Formula, Space group, Theory, ρ × λ (worst axis) [×10⁻¹⁶ Ω m²], Transport spin polarization P_t [%]
Ni2PdPt3, P4/mmm, r²SCAN, 9.31, 19